Calculated properties

| Compound | Symmetry | observed | Functional | Cohesive energy [eV atom⁻¹] | Electronic DOS g(E_F) [per eV per atom] | Bare Sommerfeld coefficient [mJ/(mol K²)] | Density ρ [g/cm3] | Heat of formation with spin-orbit effects included [eV atom⁻¹] |
|---|---|---|---|---|---|---|---|---|
| BiSb₂ | P3̄m1, trigonal | BiSb2 (R-3m): density 7.864 g/cm³ (282.85 K, specific gravity of Bi-Sb alloy) | r²SCAN+rVV10 | 2.71 | 0.09 | 0.63 | 7.74 | 0.021 |